We ran r2SCAN+rVV10 on NaTl2PSe4 [I-42m, no. 121] and found that its unit cell volume (16 atoms) is 437.4 Å³.

When ordered Si1.5Ge0.5C [Imm2, no. 44] is calculated with DFT-PBEsol, the unit cell volume (12 atoms) is 155.1 Å³.

We ran r2SCAN+rVV10 on NaLiTeSe3 [P21/m, no. 11] and found that its unit cell volume is 298.3 Å³ and its number of formula units Z is 2.

When FeP4 [C2221] is calculated with DFT-r2SCAN, the unit cell volume (Z = 4) is 281.6 Å³ and the volume per atom is 14.08 Å³.

When K2AuSb [Cmcm, no. 63] is calculated with DFT-r2SCAN, the unit cell volume is 543.2 Å³, the number of atoms in the cell is 16 and the volume per atom is 33.95 Å³.

When YHfNbO6 [P-1, no. 2] is calculated with DFT-r2SCAN, the unit cell volume (Z = 2) is 218.9 Å³.

When KLaHf2Se6 [P4/mmm, no. 123] is calculated with PET-OMat-S (machine-learned potential), the unit cell volume (10 atoms) is 281.6 Å³.

When AgAu3SnSb [Pmm2] is calculated with DFT-r2SCAN, the unit cell volume (Z = 1) is 123.7 Å³.

When ScTiRh2 [P4/mmm, no. 123] is calculated with PET-OMat-S (machine-learned potential), the unit cell volume (4 atoms) is 64.09 Å³ and the volume per atom is 16.02 Å³.

We ran DFT-PBEsol on La3In4Ga [I4/mcm, no. 140] and found that its unit cell volume is 879.2 Å³ and its number of formula units Z is 4.

We ran PET-OMat-S (machine-learned potential) on Ga2NP [P3m1, no. 156] and found that its unit cell volume is 64.50 Å³, its number of formula units Z is 1 and its volume per atom is 16.12 Å³.

When TiNbO3(PO4) [P21] is calculated with DFT-r2SCAN, the unit cell volume is 229.0 Å³ and the number of formula units Z is 2.